First-principles data

HSE06+D3 run on InAsS4 (space group No. 82) finished: unit cell volume = 291.2 Å³, number of atoms in the cell = 12
PET-OMat-S (machine-learned potential) run on Ta4V3 (space group C2/m) finished: unit cell volume (14 atoms) = 227.8 Å³, volume per atom = 16.27 Å³
LDA run on Cu2CsBr3 (space group No. 63) finished: cell volume V = 634.0 Å³, number of atoms in the cell = 24
r²SCAN run on B-type Ho2O3 finished: cell volume V = 402.0 Å³, number of atoms in the cell = 30, volume per atom = 13.40 Å³
r²SCAN+rVV10 run on PbSb2Te4 (space group No. 166) finished: cell volume (hexagonal axes, Z = 3) = 697.2 Å³, volume per atom = 33.20 Å³
N12 run on Sc2YAl3N6 (space group P3m1) finished: unit-cell volume = 120.5 Å³, number of atoms in the cell = 12
PET-OMAD-S (machine-learned potential) run on layered hexagonal ScN finished: volume of the conventional unit cell (4 atoms) = 52.55 Å³
GGA-PBE run on AlGa2As3 (space group No. 44) finished: cell volume = 284.4 Å³, number of formula units Z = 2
r²SCAN+U run on Fe3LaSrO7 (space group No. 4) finished: unit cell volume = 353.8 Å³, number of formula units Z = 2
MACE-MPA-0 (machine-learned potential) run on ordered W0.5Mo0.5Zn6 (space group No. 166) finished: cell volume V (hexagonal axes, 42 atoms) = 682.0 Å³, volume per atom = 16.24 Å³
PET-OMat-S (machine-learned potential) run on Pb2Zn2Se3Te (space group P3m1) finished: unit cell volume (8 atoms) = 255.7 Å³, volume per atom = 31.96 Å³
MACE-MPA-0 (machine-learned potential) run on IrZrGe (space group No. 189) finished: cell volume (Z = 3) = 152.1 Å³
GGA-PBEsol run on B3NPAs (space group No. 156) finished: unit cell volume (Z = 1) = 62.15 Å³
HSE run on AgZr2 (space group No. 71) finished: unit cell volume = 128.4 Å³, number of atoms in the cell = 6
r²SCAN+rVV10 run on GeS2 (space group No. 29) finished: cell volume = 279.6 Å³, number of atoms in the cell = 12
GGA-PBEsol run on Hg2Mn2SeTe3 (space group No. 8) (remark: doubtful: it relaxed to a cell whose proportions differ from the given one's by over 8%) finished: cell volume = 493.5 Å³, number of formula units Z = 2
r²SCAN+rVV10 run on Al31ReSb8As24 (space group No. 160) finished: unit cell volume (hexagonal axes, Z = 3) = 4654 Å³
PET-OMAD-S+D3(BJ) (machine-learned potential) run on Hg2Cd3Se4Te (space group No. 160) finished: cell volume (hexagonal axes) = 857.5 Å³, number of formula units Z = 3
rVV10 run on Ge2SbScTe5 (space group P3m1) finished: conventional cell volume (Z = 1) = 274.5 Å³
PBE+D3(BJ) run on MoTaS2Se2 (space group No. 187) finished: unit cell volume = 115.4 Å³, number of formula units Z = 1
optB86b-vdW run on Li6Rb5B11O22 (space group No. 5) finished: unit cell volume (Z = 2) = 1092 Å³
r²SCAN run on MoSe3 (space group P21/c) finished: conventional cell volume = 730.2 Å³, number of atoms in the cell = 32, volume per atom = 22.82 Å³
LDA run on Li2KBN2 (space group No. 139) finished: unit cell volume = 131.7 Å³, number of formula units Z = 2
r²SCAN run on Au2La6N (space group No. 14) finished: unit cell volume (18 atoms) = 535.5 Å³, volume per atom = 29.75 Å³